Computed values

Task: estimate the r²SCAN result for AlTa3(PO4)6 (R3, No. 146).
Answer: electron mass (in the ab plane) 6.6 m_e and electron mass (along c) 5.8 m_e

Q: What does r²SCAN give for Rb2ScIO6 (R-3m)?
A: The electron mass (in the ab plane) is 6.2 m_e and the electron mass (along c) is 1.1 m_e.

Task: estimate the r²SCAN+rVV10 result for K2PuCl6 (P-1).
Answer: electron mass (at 18° from the normal to the ab plane) 14 m_e and electron mass (along a) 33 m_e

Task: estimate the r²SCAN+rVV10 result for C12H8Cl2CoN4 (Fdd2, No. 43).
Answer: electron mass (along c) 32 m_e

Task: estimate the r²SCAN result for Li3CaCuN2 (Imma).
Answer: electron mass (along a) 0.14 m_e and electron mass (along b) 0.33 m_e

Q: What does r²SCAN+rVV10 give for Cs2Hg2CrBr4 (I4/mmm, No. 139)?
A: The electron mass (in the ab plane) is 4.8 m_e and the electron mass (along c) is 9.3 m_e.

Q: What does r²SCAN+U give for Ba2V3F10 (C2/m, No. 12)?
A: The electron mass (along b) is 0.52 m_e, the electron mass (at 25° from the normal to the ab plane) is 0.54 m_e and the electron mass (at 6° from [10−1]) is 0.59 m_e.

Q: What does r²SCAN+rVV10 give for CsRb3H4 (I4/mmm, No. 139)?
A: The electron mass (in the ab plane) is 0.50 m_e and the electron mass (along c) is 0.49 m_e.

Task: estimate the r²SCAN+U result for SrFePuO6 (P-31c, No. 163).
Answer: electron mass (in the ab plane) 13 m_e and electron mass (along c) 41 m_e

Q: What does r²SCAN+rVV10 give for TcI3Br (P2_1/m, No. 11)?
A: The electron mass (along b) is 3.9 m_e, the electron mass (at 6° from [10−1]) is 7.4 m_e and the electron mass (at 7° from [101]) is 10 m_e.

Q: What does r²SCAN+rVV10 give for Sr4AsBr5 (C2/m, No. 12)?
A: The electron mass (along b) is 0.30 m_e, the electron mass (along c) is 0.41 m_e and the electron mass (normal to the bc plane) is 11 m_e.

Q: What does r²SCAN+rVV10 give for C5H5O4Cl (P-1, No. 2)?
A: The electron mass (at 3° from [1−10]) is 7.5 m_e and the electron mass (at 5° from [110]) is 17 m_e.

Q: What does r²SCAN+U give for Ni2MnSbO6 (P1, No. 1)?
A: The electron mass (at 14° from c) is 2.1 m_e, the electron mass (at 8° from [11−1]) is 4.2 m_e and the electron mass (at 21° from the normal to the ac plane) is 26 m_e.

Task: estimate the r²SCAN+rVV10 result for BiSe2 (C2/m).
Answer: electron mass (at 2° from a) 0.11 m_e, electron mass (along b) 0.28 m_e and electron mass (at 2° from the normal to the ab plane) 0.37 m_e

Q: What does r²SCAN+U give for Ba4Mn3ThO12 (R-3m, No. 166)?
A: The electron mass (in the ab plane) is 25 m_e and the electron mass (along c) is 31 m_e.

Task: estimate the r²SCAN+rVV10 result for Tl2Pb(SeO4)2 (R-3m, No. 166).
Answer: electron mass (in the ab plane) 0.84 m_e and electron mass (along c) 0.51 m_e

Task: estimate the r²SCAN result for LiPbRhF6 (P-31c, No. 163).
Answer: electron mass (in the ab plane) 4.4 m_e and electron mass (along c) 2.5 m_e

Q: What does r²SCAN+rVV10 give for Tl2UGeSe4 (P2/m, No. 10)?
A: The electron mass (along b) is 3.2 m_e, the electron mass (at 6° from c) is 7.3 m_e and the electron mass (at 6° from the normal to the bc plane) is 24 m_e.

Q: What does r²SCAN give for Tl2AgPu3O12 (C2/m)?
A: The electron mass (at 25° from the normal to the ab plane) is 1.4 m_e and the electron mass (along b) is 1.6 m_e.

Task: estimate the r²SCAN+rVV10 result for Y4MgSe7 (Cm).
Answer: electron mass (along b) 0.31 m_e, electron mass (at 6° from a) 0.67 m_e and electron mass (at 6° from the normal to the ab plane) 3.0 m_e

Task: estimate the r²SCAN+rVV10 result for RbTl2BSe3 (P2_1/m, No. 11).
Answer: electron mass (along b) 0.27 m_e, electron mass (at 11° from [101]) 1.0 m_e and electron mass (at 23° from [10−1]) 1.8 m_e

Q: What does r²SCAN give for Ag8Cr3O12I2 (P63/m)?
A: The electron mass (in the ab plane) is 4.5 m_e and the electron mass (along c) is 8.2 m_e.

Q: What does r²SCAN give for Pb2PaVO6 (P2_1/c, No. 14)?
A: The electron mass (along b) is 1.6 m_e, the electron mass (at 7° from a) is 7.0 m_e and the electron mass (at 7° from the normal to the ab plane) is 14 m_e.

Task: estimate the r²SCAN+U result for CuMg14NiO16 (Pmmm, No. 47).
Answer: electron mass (along a) 1.0 m_e and electron mass (along b) 17 m_e